DFT results

1. YCoSiN (P4/nmm): DFT (r2SCAN) net magnetic moment 0.00 μB per formula unit
2. Cd2GeO4 (R-3, no. 148): hybrid DFT (HSE06) net magnetic moment 0.00 μB per formula unit
3. Ce2NBi (P4/nmm, no. 129): hybrid DFT (HSE06) net magnetic moment 1.97 μB per formula unit
4. Mn3GaN (Pm-3m, no. 221): DFT (r2SCAN) net magnetic moment 3.46 μB per formula unit
5. BaCdSbF (P4/nmm, no. 129): HSEsol net magnetic moment 0.00 μB per formula unit
6. Ba2SbTe2F3 (Aem2, no. 39): rev-vdW-DF2 net magnetic moment 0.00 μB per formula unit
7. AuMn (Pm-3m, no. 221): MS2 (remark: not the ground state) net magnetic moment 4.30 μB per formula unit
8. AgCd2GaO4 (P-3m1): DFT (r2SCAN) net magnetic moment 0.00 μB per formula unit
9. GaIBr2Cl2 (P2/c): rev-vdW-DF2 net magnetic moment 0.00 μB per formula unit
10. LiNb3 (P4/mmm): DFT-PBEsol net magnetic moment 0.00 μB per formula unit
11. Ru4ZnP2 (Pnma, no. 62): DFT (r2SCAN) net magnetic moment 0.00 μB per formula unit
12. SrZn2N2 (P-3m1): DFT (r2SCAN) net magnetic moment 0.00 μB per formula unit